When intermetallic Sr2MgAl (P4/mmm, tetragonal) is calculated with r2SCAN, the heat of formation is -0.09 eV per atom.
We ran r2SCAN on Ti2Zn5Si (titanium zinc silicide) (Pbam, orthorhombic) and found that its heat of formation is -0.34 eV per atom.
When BaSiO3 (P63/mmc) is calculated with r2SCAN, the heat of formation is -3.05 eV per atom. When BaSiO3 (P212121) is measured, the formation enthalpy is -1623.6 kJ/mol (298 K).
When chalcopyrite silver aluminium sulfide is calculated with PBEsol, the frequency of the lowest Γ-point optical mode (negative values denote imaginary frequencies) is 34.83 1/cm, the average lattice thermal conductivity at room temperature is 1.255 W m⁻¹ K⁻¹, the basal-plane (⊥ c) lattice thermal conductivity at room temperature is 1.305 W m⁻¹ K⁻¹, the phonon thermal conductivity along the c-axis at room temperature is 1.155 W m⁻¹ K⁻¹ and the average lattice thermal conductivity of the isotopically pure crystal at room temperature is 1.260 W m⁻¹ K⁻¹.
We ran r2SCAN+rVV10 on wurtzite indium(III) phosphide (P63mc, hexagonal) (at 600 K) and found that its a-axis lattice thermal conductivity is 21 W m⁻¹ K⁻¹, its lattice thermal conductivity along [010] is 21 W m⁻¹ K⁻¹ and its lattice thermal conductivity along the c axis is 22 W m⁻¹ K⁻¹.
When intermetallic Ba2Ni17(10-11) (R-3m, rhombohedral) is calculated with r2SCAN, the surface energy γ is 1.19 J m-2.
We ran HSE06 on the point defect V_Ga in ordered Ga0.75Al0.25P (P-43m, cubic) (remark: further charges may be stable) and found that its (+1/+3) CTL above the VBM is 0.59 eV, its (+1/+3) CTL below the CBM is 1.71 eV, its (-2/+1) CTL above the VBM is 1.04 eV, its (-2/+1) CTL below the CBM is 1.26 eV, its (-3/-2) CTL above the VBM is 1.41 eV and its (-3/-2) CTL below the CBM is 0.89 eV.
When Nb5Rh6Cu (Immm) is calculated with r2SCAN, the worst-axis ρ_0λ is 26.7 ×10⁻¹⁶ Ω m².